rVV10 predicts that C18H14O2Se2 (P-1, No. 2) has a G_VRH of 4.83 GPa, a VRH Young's modulus of 13.08 GPa and a Hill-averaged Poisson ratio of 0.354.

PET-OMat-S (machine-learned potential) gives CoGaRuZr (F-43m, No. 216) a G_VRH of 79.34 GPa, a VRH Young's modulus of 207.4 GPa, an elastic constant C11 of 278.6 GPa, an elastic constant C12 of 129.1 GPa, an elastic constant C44 of 82.57 GPa and a Hill-averaged Poisson ratio of 0.307.

MACE-MPA-0 (machine-learned potential) predicts that LiNaO4S (I-4, No. 82) has a G_VRH of 13.59 GPa, a VRH Young's modulus of 36.34 GPa, an elastic constant C11 of 58.14 GPa, an elastic constant C12 of 27.42 GPa, an elastic constant C13 of 29.28 GPa and an elastic constant C33 of 47.29 GPa.

PET-OMAD-S (machine-learned potential) predicts that LiO2Tl (P3m1, No. 156) has a G_VRH of 28.55 GPa, a VRH Young's modulus of 77.37 GPa, an elastic constant C11 of 156.9 GPa, an elastic constant C12 of 81.98 GPa, an elastic constant C13 of 49.85 GPa and an elastic constant C33 of 132.7 GPa.

rev-vdW-DF2 predicts that FeO4 (I-42m, No. 121) has a G_VRH of 5.28 GPa, a VRH Young's modulus of 13.94 GPa, an elastic constant C11 of 27.54 GPa, an elastic constant C12 of 1.78 GPa and an elastic constant C13 of 8.04 GPa.

MACE-MPA-0 (machine-learned potential) gives LaO6Sr2Ta (R-3, No. 148) (on the lattice of Ba2LaTaO6) a G_VRH of 48.77 GPa, a VRH Young's modulus of 123.7 GPa, an elastic constant C11 of 170.4 GPa, an elastic constant C12 of 70.55 GPa, an elastic constant C13 of 42.70 GPa and an elastic constant C33 of 154.2 GPa.

PET-OMat-S (machine-learned potential) gives C5CrSn4 (P3m1, No. 156) a G_VRH of 78.69 GPa, a VRH Young's modulus of 195.9 GPa, an elastic constant C11 of 256.9 GPa, an elastic constant C12 of 78.77 GPa, an elastic constant C13 of 53.30 GPa and an elastic constant C33 of 268.3 GPa.

DFT-PBEsol gives Sc2B3N5 (Imm2) a G_VRH of 129.5 GPa, a VRH Young's modulus of 333.3 GPa, a Hill-averaged Poisson ratio of 0.287, a longitudinal sound velocity vl (polycrystalline) of 10.50 km/s, a vt (polycrystal) of 5.743 km/s and an elastic Debye temperature θD of 948.0 K.

SevenNet-l3i5+D3(BJ) (machine-learned potential) predicts that Al4As2NSb (I-4, No. 82) has a G_VRH of 31.42 GPa, a VRH Young's modulus of 85.08 GPa, an elastic constant C11 of 122.7 GPa, an elastic constant C12 of 79.14 GPa, an elastic constant C13 of 85.85 GPa and an elastic constant C33 of 128.8 GPa.

MACE-MPA-0 (machine-learned potential) predicts that Al3Ti5 (Fmmm, No. 69) has a G_VRH of 49.23 GPa, a VRH Young's modulus of 130.0 GPa, a Hill-averaged Poisson ratio of 0.321, a longitudinal sound velocity vl (polycrystalline) of 6.823 km/s, a vt (polycrystal) of 3.507 km/s and an elastic Debye temperature θD of 458.3 K.

PET-OMat-S (machine-learned potential) predicts that GaAl2Ge (R3m) has a G_VRH of 17.64 GPa, a VRH Young's modulus of 48.02 GPa, an elastic constant C11 of 83.43 GPa, an elastic constant C12 of 58.91 GPa, an elastic constant C13 of 39.23 GPa and an elastic constant C33 of 80.28 GPa.

MACE-MPA-0 (machine-learned potential) gives Mo3Nb2Ti (Cmm2, No. 35) a G_VRH of 59.06 GPa, a VRH Young's modulus of 161.8 GPa, a Hill-averaged Poisson ratio of 0.370, a longitudinal sound velocity vl (polycrystalline) of 5.758 km/s, a vt (polycrystal) of 2.619 km/s and an elastic Debye temperature θD of 343.4 K.